LaIrSn5 (P4/mmm, #123) by r2SCAN → real part of the relative permittivity at 633 nm 0.24, imaginary dielectric function ε2(633 nm) 28
Rb4AtBr3 (Cmmm) by r²SCAN shifted to the HSE06 gap with spin–orbit coupling → long-wavelength refractive index 1.66, electronic dielectric constant 2.76, 589 nm refractive index 1.70, long-wavelength birefringence 0.002, optical birefringence at 589 nm 0.003, Abbe number 26